Computed values

* GeBiSbTe4 in I-4m2: PET-OMAD-S (machine-learned potential) unit-cell volume (14 atoms) 438.5 Å³
* CaSn4O8 in R-3m: DFT-PBEsol unit-cell volume (hexagonal axes, 39 atoms) 635.7 Å³